Calculated properties

According to r²SCAN, Y6Ni2Ir (Immm) has an interband ε2 at 0.5 eV of 72, an interband ε2 at 0.75 eV of 42, an interband ε2 at 1 eV of 25, an interband ε2 at 1.25 eV of 23, an interband ε2 at 1.5 eV of 25 and an interband ε2 at 2 eV of 22.
According to r²SCAN, Zn3HfO5 (Pca2_1) has a net magnetization of 0.0 μ_B/atom.
According to r²SCAN, Y4Al4O11 (Pm) has an average Bader volume per Y atom of 12.2 Å³, an average Bader volume per Al atom of 5.0 Å³ and an average Bader volume per O atom of 12.1 Å³.
At the a learned potential level, Ga0.15Ge0.27Si0.07Se0.51 glass shows a density of 4.479 g/cm³, a number density (ρN) of 37.303 atoms/nm³ and a mean coordination number of 3.161.
According to r²SCAN, Mn2Al2Sn3Si2 (I4/mmm) (nonmagnetic calculation) has an atomic volume of 18 Å³/atom.
At the HSE level, FeBAs2O6 (C2/c) shows a calculated bandgap in the monolayer limit of 3.38 eV.
According to r2SCAN+rVV10 shifted to the HSE06 gap, BaCaIn2Cl6 (R3) has a refractive index perpendicular to the c axis at 589 nm of 1.96 and a refractive index nc at 589 nm of 1.98.
According to r2SCAN+DMFT at 600 K with a fixed double counting, paramagnetic, Co2P (P-6) has a paramagnetic DMFT band gap of 0.0 eV, a max. local √⟨m_z²⟩ (DMFT) of 1.41 μB and a maximum single-axis long-lived local moment of the paramagnetic phase from DMFT of 0.37 μB.
At the BEEF-vdW level, the In_Tl defect in TlCuPSe3 (P2_1/c) (on 1 of 8 sublattice sites) (remark: doubtful: it includes the strain energy of another functional's geometry) shows a substitution energy of 0.3 eV.
At the r2SCAN with HSE06 band edges level, the H_i defect in Cs3LiTi7O16 (P1) shows a charge-state transition level (0/+1) referenced to the VBM of 3.75 eV and a donor ionization energy (0/+1) of 0.81 eV.
According to r²SCAN, Ba2Pt6SiAs (R-3m) has a calculated energy gap including spin-orbit interaction of 0.00 eV.
According to r2SCAN+rVV10, C10H6ClNO2 (P2_1/c) has an energy above the ground-state hull of 398 meV/atom, a cohesive energy (E_coh) of 5.22 eV per atom and a density of 1.62 g/cm³.
At the SCAN level, Sr4Sb2O (I4mm) shows a calculated lowest direct band-gap energy E_dir of 1.427 eV.
According to r2SCAN+rVV10, Hf2WSe3Te3 (P3m1) has an atomic volume of 26 Å³/atom.
At the HSE level, ZnO (P3m1) shows a calculated band-gap energy of 2.3 eV. Experimentally, ZnO (phase not stated) has a band gap of 3.37 eV (bulk literature value).
At the r²SCAN level, NiPt6Si2 (C2/m) shows a real permittivity ε′ at 633 nm of -9.5 and an imaginary part of the relative permittivity at 633 nm of 22.
According to r2SCAN+SOC, holes in CaLaGaO4 (Pnma) (remark: The holes are so heavy that they may hop rather than move in bands, which the calculation assumes) has a Seebeck coefficient at room temperature and a carrier concentration of 1e+18 cm⁻³ of 720 μV K⁻¹, a Seebeck coefficient at room temperature and a carrier concentration of 1e+19 cm⁻³ of 522 μV K⁻¹, a Seebeck coefficient at room temperature and a carrier concentration of 1e+20 cm⁻³ of 326 μV K⁻¹ and a Seebeck coefficient at room temperature and a carrier concentration of 1e+21 cm⁻³ of 144 μV K⁻¹.
At the r²SCAN level, VZn8 (I4/mmm) shows a V-3d N(EF) per eV per V atom of 1.27 and a Zn-3d N(EF) per eV per Zn atom of 0.008.
At the HSE level, orthorhombic NaTaO3 (Pnma) shows a calculated band-gap energy of 4.2 eV. In the lab, it shows a band gap of 4.0 eV (perovskite, approximate).
At the r2SCAN+SOC level, electrons in RbZn(HSeO3)2Cl (P2/c) shows a Seebeck coefficient at 900 K and a carrier concentration of 1e+18 cm⁻³ of -712 μV K⁻¹, a Seebeck coefficient at 900 K and a carrier concentration of 1e+19 cm⁻³ of -514 μV K⁻¹, a Seebeck coefficient at 900 K and a carrier concentration of 1e+20 cm⁻³ of -320 μV K⁻¹ and a Seebeck coefficient at 900 K and a carrier concentration of 1e+21 cm⁻³ of -153 μV K⁻¹.
At the r²SCAN level, FePt15Zn4 (P4/mmm) shows a net magnetization of 0.0 μ_B/atom.
At the r²SCAN level, ScAg8 (I4/mmm) (remark: metallic, and in good metals electrons carry most of the heat) shows a Pugh's ductility index (B/G) of 3.76, a longitudinal wave velocity of 3.78 km s⁻¹, a transverse sound velocity of 1.67 km s⁻¹, an average acoustic velocity of 1.89 km s⁻¹, a θD of 216 K and a minimum lattice thermal conductivity of 0.58 W/mK.
At the GGA-PBEsol level, Sn3PbTe4 (Pm-3m) shows an atomic volume of 32 Å³/atom.
At the r²SCAN level, the S_Se defect (site 2 of 3) in Y6BiSe5 (C2/m) (on 1 of 15 sublattice sites) shows a density of states N(E) averaged over approximately EF ± 0.4 eV of 0.446 states/eV per atom.
According to r2SCAN+rVV10, La3AgN (Cmcm) has a ρλ along the worst axis of 27.3 ×10⁻¹⁶ Ω m².
According to r²SCAN, ScZrRhAu (P4mm) has a heat of formation of -0.8 eV per atom.
At the SOGGA level, InGa4NAs4 (Cm) shows a calculated HOMO-LUMO gap of 0.000 eV.
According to r2SCAN+SOC, n-type carriers in TlF (Pbcm) has a Seebeck coefficient at room temperature and a carrier concentration of 1e+18 cm⁻³ of -496 μV K⁻¹, a Seebeck coefficient at room temperature and a carrier concentration of 1e+19 cm⁻³ of -300 μV K⁻¹, a Seebeck coefficient at room temperature and a carrier concentration of 1e+20 cm⁻³ of -127 μV K⁻¹ and a Seebeck coefficient at room temperature and a carrier concentration of 1e+21 cm⁻³ of -30 μV K⁻¹.
According to r2SCAN+SOC, Y5Zr3N8 (R-3m) has a density of states N(E) averaged over approximately EF ± 0.4 eV of 0.210 states/eV per atom.
According to r²SCAN, MoPd3 (Pmmn) has an unscreened Drude plasma energy of 4.33 eV, a minimum Drude plasma frequency over polarization directions of 2.72 eV, a lowest plasmon frequency of 9.09 eV, a solar absorptivity of the opaque material of 34 %, a luminous transmittance of a 10 nm thick film of 9 % and a hyperbolic window width of 0.00 eV.
According to r2SCAN+rVV10 with HSE06 band edges, the O_Sb defect in InAlSb2 (R3m) (3a position (0, 0, 0.62), optimal growth conditions for forming this defect) has an energy of defect formation with the Fermi level at the gap centre of 3.26 eV.
At the r2SCAN+rVV10 level, C5H10Ag2N4S2 (P2/c) shows an Ag 4d PDOS per atom integrated over occupied states of 9.8, an occupied Ag 4d band center relative to the valence band maximum of -2.46 eV, a C 2p PDOS per atom integrated over occupied states of 2.6, an occupied C 2p band center relative to the valence band maximum of -5.20 eV, a N 2p PDOS per atom integrated over occupied states of 3.9 and an occupied N 2p band center relative to the valence band maximum of -4.96 eV.